Calculated properties

Task: estimate the r²SCAN result for Hf3FeAl3Si2 (P-62m).
Answer: energy above the convex hull 60 meV per atom, cohesive energy of the solid 5.43 eV/atom, N(EF) 0.55 per eV per atom, unrenormalized Sommerfeld coefficient γ0 11.61 mJ/(mol K²), density 8.38 g/cm³ and spin-orbit-corrected formation energy per atom -0.565 eV/atom

Q: What does r²SCAN give for Tb₃Ru₂Ge₃ (Cmcm)?
A: The energy above the convex hull is 18 meV per atom, the N(EF) is 0.40 per eV per atom, the unrenormalized Sommerfeld coefficient γ0 is 7.60 mJ/(mol K²) and the density is 9.24 g/cm³.

Task: estimate the r²SCAN result for Ni₄PtGa (Imma).
Answer: energy above the convex hull 115 meV per atom, cohesive energy of the solid 4.67 eV/atom, N(EF) 0.87 per eV per atom, unrenormalized Sommerfeld coefficient γ0 12.36 mJ/(mol K²), density 11.58 g/cm³ and spin-orbit-corrected formation energy per atom -0.144 eV/atom

Task: estimate the r²SCAN result for ScCd₃ (P6₃/mmc).
Answer: energy above the convex hull 0.0 meV per atom, cohesive energy of the solid 2.05 eV/atom, N(EF) 0.56 per eV per atom, unrenormalized Sommerfeld coefficient γ0 5.32 mJ/(mol K²) and density 7.52 g/cm³

Q: What does r²SCAN give for Cs6Au4H (P4/mnc)?
A: The energy above the convex hull is 8 meV per atom, the cohesive energy of the solid is 2.14 eV/atom, the N(EF) is 0.52 per eV per atom, the unrenormalized Sommerfeld coefficient γ0 is 13.4 mJ/(mol K²), the density is 5.85 g/cm³ and the spin-orbit-corrected formation energy per atom is -0.282 eV/atom.

Q: What does r²SCAN give for LaRhSi (P213)?
A: The phonon contribution to the entropy (T = 50 K) is 16.5 J/(mol K), the phonon contribution to the entropy (T = 100 K) is 43.2 J/(mol K), the phonon contribution to the entropy (T = 200 K) is 82.2 J/(mol K), the phonon contribution to the entropy (T = 298 K) is 108.9 J/(mol K), the phonon contribution to the entropy (T = 600 K) is 159.0 J/(mol K) and the phonon contribution to the entropy (T = 1000 K) is 196.8 J/(mol K).

Q: What does PBEsol+DMFT give for RuPt₃ (P4/nmm) (at 10 GPa)?
A: The electronic heat capacity coefficient is 14.448 mJ/(mol K²).

Task: estimate the r²SCAN result for CuTi₂O₂(PO₄)₂ (P2₁/c).
Answer: phonon contribution to the entropy (T = 50 K) 12 J/(mol K), phonon contribution to the entropy (T = 100 K) 52 J/(mol K), phonon contribution to the entropy (T = 200 K) 150 J/(mol K), phonon contribution to the entropy (T = 298 K) 238 J/(mol K), phonon contribution to the entropy (T = 600 K) 441 J/(mol K) and phonon contribution to the entropy (T = 1000 K) 616 J/(mol K)

Task: estimate the r²SCAN result for ZrTaCo₂ (P2₁/m).
Answer: energy above the convex hull 85 meV per atom, cohesive energy of the solid 5.95 eV/atom, N(EF) 0.69 per eV per atom, unrenormalized Sommerfeld coefficient γ0 6.52 mJ/(mol K²), density 10.64 g/cm³ and spin-orbit-corrected formation energy per atom -0.183 eV/atom

Q: What does r²SCAN give for delta′-NbN (at 2.5 GPa)?
A: The S(298.15 K) is 30.36 J/(mol K).
In the lab, NbN (phase not stated) at ambient pressure shows a standard entropy of 8.25 cal/(mol K) (298 K).

Task: estimate the r²SCAN result for Ba₂Mg₂Ag (C2/c).
Answer: energy above the convex hull 63 meV per atom, cohesive energy of the solid 2.17 eV/atom, N(EF) 0.87 per eV per atom, unrenormalized Sommerfeld coefficient γ0 10.30 mJ/(mol K²) and density 4.05 g/cm³

Q: What does PBEsol+DMFT give for HfVCS (P-6m2)?
A: The electronic heat capacity coefficient is 6.232 mJ/(mol K²).